Calculated properties

| formula | symmetry | case | functional | remark | electron band mass [m_e] |
|---|---|---|---|---|---|
| tetragonal PbTiO3 | P4mm | +2% biaxial strain in the (001) plane | PBEsol | doubtful | 0.79 |